DFT results

When the Zn₄SeS₃(11-23) surface (space group No. 160) is calculated with DFT (r2SCAN), the surface energy σ is 0.7 J m-2.
When the (102) surface of Ag2CdSnS4 (space group Pm) is calculated with r2SCAN+rVV10 (remark: perhaps lowered by a distortion), the surface energy σ is 0.4 J m-2.
When the Au₃₁InS₁₆(02-21) surface (space group No. 166) is calculated with DFT (r2SCAN), the surface energy σ is 0.5 J m-2.
We ran DFT (r2SCAN) on the GeSiS₄(001) surface (space group No. 82) and found that its surface energy σ is 0.6 J m-2.
When the spinel Na₂WO₄(310) surface is calculated with DFT (r2SCAN), the surface energy σ is 0.7 J m-2.
We ran HSE12s on the Au₈In(100) surface (space group No. 12) (4.3 Å thick film) (remark: doubtful: it includes the strain energy of another functional's geometry) and found that its surface energy σ is 0.9 J m-2.
We ran DFT (r2SCAN) on the Co₅Ir(11-21) surface (space group No. 189) and found that its surface energy σ is 2.5 J m-2.
We ran DFT (r2SCAN) on the SrPd₂Si₂(103) surface (space group No. 139) (top layer Pd, then Si) and found that its surface energy σ is 0.9 J m-2.
We ran DFT (r2SCAN) on the Ta₅N₆(10-12) surface (space group No. 193) and found that its surface energy σ is 2.1 J m-2.
We ran DFT (PBEsol) on the (100) surface of Nb2Ti3C5 (space group C2/m) (17.8 Å film) and found that its surface energy σ is 4.0 J m-2.
We ran DFT (r2SCAN) on the (10-10) surface of LaCrTeO6 (space group P-31c) and found that its surface energy σ is 1.3 J m-2.
When the V₂MoRu(311) surface (space group No. 225) is calculated with r2SCAN+rVV10, the surface energy σ is 3.7 J m-2.
When the Zn₄PS₂Cl(101) surface (space group No. 121) is calculated with DFT (r2SCAN) (remark: may be polar), the surface energy σ is 0.6 J m-2.
When the Mg₃Al₂Se₆(11-23) surface (space group No. 146) is calculated with r2SCAN+rVV10, the surface energy σ is 0.6 J m-2.
We ran DFT (LDA) on the CdC₄N₂H₄Cl₂(100) surface (space group No. 12) (17.3 Å thick film) (remark: doubtful: it includes the strain energy of another functional's geometry) and found that its surface energy σ is 0.1 J m-2.
We ran DFT (r2SCAN) on the LiLa₂HO₃(101) surface (space group No. 71) (top layer half a layer of LiO, then O) and found that its surface energy σ is 1.0 J m-2.